Calculated properties

amorphous Si<sub>0.77</sub>B<sub>0.23</sub>O<sub>0.75</sub>N<sub>0.75</sub>; r2SCAN (remark: a learned potential made the glass); DC dielectric constant: 5.710
ZrGa2Ge (I4/mmm); PBEsol; lowest zone-center optical phonon frequency (negative if imaginary): 62.65 cm⁻¹; basal-plane resistivity due to electron-phonon scattering at 300 K: 28.49 μΩ-cm; phonon resistivity ρ<sub>ph</sub> parallel to c at T = 300 K: 26.41 μΩ-cm; electron-phonon coupling constant λ: 0.726; electron mean free path (EMFP) at 300 K: 4.142 nm
Zr<sub>3</sub>Te<sub>2</sub>Se (R32); r2SCAN+SOC; formation energy from the elements: -1.17 eV atom⁻¹
B2 CoGa (Pm-3m); r2SCAN; N(E<sub>F</sub>): 0.31 per eV per atom
LaZr/a-HfO<sub>2</sub> stack; r2SCAN with HSE06 band edges (remark: a learned potential made the glass; doubtful); φ<sub>Bp</sub>: 4.607 eV
BaPdBiSb (Cmcm); r2SCAN+rVV10; hyperbolic spectral bandwidth Δ(ħω): 0.00 eV; interband ε<sub>2</sub> averaged over 800–2500 nm: 26
MnRuO4 (I41md); r2SCAN+U; principal EFG component V<sub>zz</sub> at the Mn site: -3.96 ×10²¹ V/m²; η of the EFG at Mn: 0.44; Mn quadrupolar coupling magnitude: 31.6 MHz; highest pure quadrupole resonance frequency of manganese: 9.15 MHz; principal EFG component V<sub>zz</sub> at the Ru site: 13.6 ×10²¹ V/m²; η of the EFG at Ru: 0.14
BaAmVO<sub>4</sub> (barium americium vanadium oxide) (I4mm); r2SCAN+U; mean atomic volume: 13.9 Å³ per atom
LaRh<sub>2</sub>ZnSi (lanthanum rhodium zinc silicide) (P4/nmm); r2SCAN; elastic constant C<sub>11</sub>: 205 GPa; elastic constant C<sub>12</sub>: 98.0 GPa; elastic constant C<sub>13</sub>: 108 GPa; elastic constant C<sub>33</sub>: 183 GPa; elastic constant C<sub>44</sub>: 52.1 GPa; elastic constant C<sub>66</sub>: 67.4 GPa
amorphous B<sub>2</sub>O<sub>3</sub>-SiO<sub>2</sub> (molar ratio 36.1:63.9); r2SCAN (remark: a learned potential made the glass); DC dielectric constant: 3.524
Ag<sub>3</sub>In contact to Si(100); r2SCAN; areal energy density of the interface: 0.89 J m-2
Fe/a-ZrO<sub>2</sub> stack; r2SCAN (remark: a learned potential made the glass); work function of the separated electrode: 4.013 eV; unrelaxed W<sub>sep</sub>: 2.117 J m-2